First-principles data

InAl4N2P3 (Cm)
functional: PBEsol
volume of the unit cell: 343.5 Å³
number of atoms in the cell: 20

CoCu (P3m1, #156)
functional: optB88-vdW
cell volume: 67.86 Å³
number of formula units Z: 3

NbCrPt5 (P4/nmm, #129)
functional: r2SCAN
volume of the unit cell (28 atoms): 426.7 Å³
volume per atom: 15.24 Å³

Li3LaAs2 (P-3m1, #164)
functional: r2SCAN+rVV10
conventional cell volume (6 atoms): 114.4 Å³
volume per atom: 19.07 Å³